Calculated properties

Within r²SCAN+U, Ni2Ca3O7 (Cmc21) is found to have a mean phonon frequency of 326 cm-1, a Debye temperature of the mean phonon frequency of 626 K, a widest phonon gap of 22 cm-1, a zero point energy of 60.7 meV/atom and an isochoric specific heat at 298 K of 0.685 J/(g K).
Within r2SCAN, Cu8Ni5Te2 (Amm2) (remark: the magnetic order is undecided) is found to have a net moment of 0.0 μB/atom.
Within r²SCAN-L, Se_S (site 1 of 2) in Y4CS3 (I4/mmm) (sublattice concentration 1/12) (remark: doubtful: it includes the strain energy of another functional's geometry) is found to have a substitution energy of 0.7 eV.
Within PBEsol, CoIrTi6 (I4/mmm) is found to have a volume of 15 Å³/atom.
The 119Sn Mössbauer effect in Sn2CrZr6 (P-62m) was studied in r2SCAN, where its isomer shift against CaSnO3 or SnO2 (Sn) equals 1.71 mm/s, its quadrupole splitting (Sn) equals -0.96 mm/s, its field gradient Vzz (Sn) equals 11.6 ×10²¹ V/m² and its field gradient's asymmetry (Sn) equals 0.03.
Within r²SCAN with HSE06 band edges, crystalline Ir3Re on amorphous Al2O3 with 7 O/nm² between them (remark: a learned potential made the glass; doubtful) is found to have a hole barrier of 2.275 eV.
AuRb2I (Cmcm) was studied in PET-MAD-S 1.6 (machine-learned potential), where its bulk modulus equals 11 GPa.
Al2GaZnBa (I4mm) was studied in r2SCAN, where its permittivity at 633 nm (ε1) equals 6.1 and its permittivity at 633 nm (ε2) equals 27.
Within r2SCAN, Ag5Zn2Sn (I4/mmm) is found to have a unscreened plasma energy of free electrons of 7.36 eV, a least unscreened plasma energy over polarisations of 6.99 eV, a lowest plasmon of 9.78 eV, a plasmonic quality −ε1/ε2 at 633 nm of 1.9, a sunlight absorbed by an opaque piece of 20 % and a daylight through a 10 nm film of 31 %.
Within r2SCAN, YCsP4O12 (P21/c) is found to have a volume of 14 Å³/atom.
Within r²SCAN+rVV10, InK2P2S7 (C2/m) is found to have a hole mass (along b) of 1.6 m_e, a hole mass (at 23° from the normal to the ab plane) of 3.4 m_e and a hole mass (at 3° from [10−1]) of 29 m_e.
Within r²SCAN with HSE06 band edges, F vacancy in SrSnF6 (Fm-3m) is found to have an emission width at 300 K (hole capture at charge 0) of 0.90 eV.
Within PBEsol, a (11-20) slab of Ni3Ba (R-3m) (8.1 Å thick) is found to have a surface energy of 1.4 J/m2.
Li5SbS3I2 (Pnnm) was studied in r2SCAN, where its energy above hull equals 0.0 meV/atom, its cohesive energy equals 3.20 eV/atom, its density equals 3.15 g/cm³ and its formation energy with spin-orbit coupling equals -1.209 eV/atom.
Mn2GeBr6 (C2/m) was studied in rVV10 (remark: doubtful: it relaxed to a cell whose proportions differ from the given one's by over 8%), where its calculated widest gap near the Fermi level equals 1.516 eV and its calculated gap between filled and empty levels equals 1.516 eV.
Within r2SCAN, Pt2RhRu (I-4m2) is found to have a nearest neighbours (Rh–Pt) of 2.72 Å and a nearest neighbours (Ru–Pt) of 2.72 Å.